[r2SCAN meta-GGA] calcium platinum germanide CaPtGe₂ (Immm), (101) face: surface energy = 0.98 J/m2
[r2SCAN meta-GGA] Na₃BeAlSi₂O₈ (P2₁2₁2), (111) face (remark: may be polar): surface energy = 1.13 J/m2
[r2SCAN meta-GGA] lithium lanthanum gallium selenide Li₂LaGaSe₄ (I4̄2m), (211) face: surface energy = 0.52 J/m2
[r2SCAN meta-GGA] L12 NaPb₃, (110) face, top layer half a layer of Pb, then NaPb: surface energy = 0.35 J/m2
[DFT (PBEsol)] ordered Cd₀.₅Hg₀.₅S (Pmc2₁), (010) face, 14.3 Å thick: surface energy = 0.23 J/m2
[r2SCAN meta-GGA] Ba2BiCoO6 (I4/mmm), (101) surface, ending in half a plane of Bi over BaO2: surface energy = 0.82 J/m2
[r2SCAN+rVV10] Ag2CdGeTe4 (I-4), (101) surface: surface energy = 0.38 J/m2
[r2SCAN meta-GGA] zirconium cobalt silicide ZrCo₂Si₂ (I4/mmm), (103) face, NSP calculation: surface energy = 2.18 J/m2
[r2SCAN+rVV10] DySb (Fm-3m), (110) surface, ending in DySb over DySb: surface energy = 1.35 J/m2
[r2SCAN meta-GGA] Pd₈Ge₂As (C2/m), (401) face: surface energy = 1.35 J/m2
[r2SCAN+rVV10] SnBrCl (Pnma), (100) face, top layer Cl, then Sn: surface energy = 0.19 J/m2
[r2SCAN+rVV10] Sc₂AuZn intermetallic (P4/mmm), (211) face: surface energy = 1.68 J/m2
[r2SCAN meta-GGA] thallium copper hafnium selenide TlCuHfSe₃ (Cmcm), (041) face, top layer half a layer of HfSe₂, then Se: surface energy = 0.40 J/m2
[HSE06 hybrid DFT] Co₅Pt₂ intermetallic (C2/m), (100) face, 8.0 Å thick (remark: doubtful: it includes the strain energy of another functional's geometry): surface energy = 1.91 J/m2
[r2SCAN meta-GGA] MgAg₃Zn₄ intermetallic (Immm), (114) face, top layer MgAg₃Zn₄, then MgAg₃Zn₄: surface energy = 0.82 J/m2
[r2SCAN meta-GGA] Zr₂Fe₃Pd intermetallic (R3̄m), (101̄4) face: surface energy = 2.26 J/m2
[r2SCAN+rVV10] Mn₃Sb₄(N₂H₄)₂(OH)₂S₈ (P1̄), (010) face, top layer Mn, then HS: surface energy = 0.55 J/m2
[r2SCAN meta-GGA] Rh₂Ga₉ intermetallic (I4/m), (101) face: surface energy = 0.47 J/m2
[r2SCAN meta-GGA] rock-salt ZrC (Fm3̄m), (100) face: surface energy = 1.71 J/m2; vs expt.: ZrC (Fm-3m): mean surface energy = 0.9 J/m²
[r2SCAN meta-GGA] zirconium germanide Zr₅Ge₂ (C2/c), (101̄) face (remark: perhaps lowered by a distortion): surface energy = 1.89 J/m2
[r2SCAN meta-GGA] BaPd₅Bi₃ intermetallic (Cmcm), (010) face: surface energy = 0.69 J/m2
[r2SCAN+rVV10] Sr₂NI (R3̄m), (101̄7) face: surface energy = 0.51 J/m2
[HSE12s] barium palladium germanide Ba₃Pd₂Ge₄ (C2/m), (110) face, 15.9 Å thick (remark: doubtful: it includes the strain energy of another functional's geometry): surface energy = 0.70 J/m2
[HSE06 hybrid DFT] FeNi₅ intermetallic (P4/mmm), (110) face, 5.2 Å thick (remark: doubtful: it includes the strain energy of another functional's geometry): surface energy = 1.55 J/m2